DFT results

hybrid DFT (HSE06) predicts that monoclinic strontium zinc vanadium oxide Sr₃ZnV₁₂O₃₂ in Cm, #8 has a cell volume V (Z = 2) of 1322 Å³.

r2SCAN+rVV10 gives monoclinic C₂₀H₁₂F₄N₂ in P2₁/c, #14 a cell volume V (Z = 2) of 729.6 Å³.

DFT (r2SCAN) predicts that CuZn2 in Cmcm has a cell volume V (12 atoms) of 154.8 Å³.

hybrid DFT (HSE06) gives trigonal PbCd₂STe₂ in P3m1, #156 a cell volume V of 214.0 Å³, a number of atoms in the cell of 6 and a volume per atom of 35.66 Å³.

PET-MAD-S 1.6 (machine-learned potential) predicts that orthorhombic Pb₂Zr₂N₃Cl₃ in Pmm2, #25 (remark: doubtful: it relaxed to a cell whose proportions differ from the given one's by over 8%) has a cell volume V (10 atoms) of 202.9 Å³ and a volume per atom of 20.29 Å³.

MACE-MPA-0 (machine-learned potential) gives La2Sc4Bi2S in Cm a cell volume V (Z = 2) of 487.6 Å³ and a volume per atom of 27.09 Å³.

optB86b-vdW predicts that cubic gallium vanadium sulfide GaV₄S₈ in F4̄3m, #216 has a cell volume V of 886.6 Å³, a number of atoms in the cell of 52 and a volume per atom of 17.05 Å³.

DFT (PBE) predicts that cubic magnesium rhodium hydride MgRh₇H₂ in Fm3̄m, #225 has a cell volume V of 476.0 Å³ and a number of formula units Z of 4.

DFT (PBE) gives 3C-silicon carbide a cell volume V of 83.90 Å³ and a number of formula units Z of 4.

DFT (r2SCAN) gives NbNi5Cu2 in I4/mmm a cell volume V of 183.4 Å³, a number of atoms in the cell of 16 and a volume per atom of 11.46 Å³.

DFT (PBE) predicts that trigonal In₂NAs in P3m1, #156 has a cell volume V of 89.08 Å³ and a number of atoms in the cell of 4.

r2SCAN+rVV10 predicts that orthorhombic sodium copper oxide Na₄CuO₄ in Cmcm, #63 has a cell volume V of 489.6 Å³, a number of atoms in the cell of 36 and a volume per atom of 13.60 Å³.

PBEsol+D3(BJ) gives rhombohedral Sb₂STe₂ in R3m, #160 a cell volume V (hexagonal axes) of 404.6 Å³ and a number of atoms in the cell of 15.

EAM (force field) gives TaWAl in P-6m2 a cell volume V (Z = 1) of 52.32 Å³.

r2SCAN+D4 gives Ba2Sr2InGa3Al4 in I4mm a cell volume V of 649.6 Å³ and a number of formula units Z of 2.

DFT (PBEsol) predicts that orthorhombic titanium orthosilicate (TiSiO₄) in Pmma, #51 has a cell volume V of 247.5 Å³, a number of atoms in the cell of 12 and a volume per atom of 20.63 Å³.

DFT (r2SCAN) gives hexagonal zirconium nitride Zr₃N in P6₃22, #182 a cell volume V of 146.5 Å³ and a number of atoms in the cell of 8.

DFT (PBEsol) predicts that orthorhombic cesium gallium telluride CsGaTe₂ in Ama2, #40 has a cell volume V of 713.2 Å³ and a number of formula units Z of 4.

GAM predicts that hexagonal intermetallic UCuGa in P6̄2m, #189 (remark: doubtful: it relaxed to a cell whose proportions differ from the given one's by over 8%) has a cell volume V of 176.6 Å³ and a number of formula units Z of 3.

r2SCAN+rVV10 gives PbTe in P63mc a cell volume V (Z = 4) of 296.8 Å³.

DFT (r2SCAN) predicts that tetragonal intermetallic Sc₂FeZn in P4/mmm, #123 has a cell volume V of 70.84 Å³ and a number of atoms in the cell of 4.

PET-OMAD-S (machine-learned potential) gives orthorhombic In₆P₄SbAs in C222, #21 a cell volume V of 654.0 Å³, a number of atoms in the cell of 24 and a volume per atom of 27.25 Å³.

DFT (r2SCAN) gives orthorhombic intermetallic ScFe₂Al₁₀ in Cmcm, #63 a cell volume V (52 atoms) of 774.8 Å³ and a volume per atom of 14.90 Å³.

DFT (PBEsol) predicts that tetragonal Al₂SiO in I4̄2d, #122 has a cell volume V of 247.1 Å³, a number of atoms in the cell of 16 and a volume per atom of 15.44 Å³.

DFT (PBE) gives monoclinic NiP₂S₄ in C2/m, #12 a cell volume V of 261.6 Å³ and a number of atoms in the cell of 14.

DFT (PBEsol) predicts that tetragonal intermetallic CrMnPt₆ in P4/mmm, #123 has a cell volume V (8 atoms) of 115.5 Å³.

DFT-LDA gives ZnSiN2 in P-6m2 a cell volume V of 44.25 Å³ and a number of atoms in the cell of 4.

PET-MAD-S 1.6 (machine-learned potential) predicts that orthorhombic GeSiC₃ in Imm2, #44 has a cell volume V (20 atoms) of 199.2 Å³.

r2SCAN+rVV10 gives orthorhombic gold monochloride (AuCl) in Cmme, #67 a cell volume V (8 atoms) of 195.1 Å³ and a volume per atom of 24.39 Å³.

r2SCAN+rVV10 gives CaSn(BO3)2 in R-3 a cell volume V (hexagonal axes) of 327.0 Å³ and a number of atoms in the cell of 30.

DFT (PBE) predicts that Sn2Si3CGe4 in R3m has a cell volume V (hexagonal axes, 30 atoms) of 668.5 Å³.

DFT (r2SCAN) gives fergusonite holmium tantalate in C2/c, #15 a cell volume V of 289.9 Å³ and a number of atoms in the cell of 24.